First-principles data

When Sc3Co2PdAg3Zn3 in Imm2 is calculated with DFT-PBEsol, the unit cell volume (Z = 2) is 367.4 Å³ and the volume per atom is 15.31 Å³.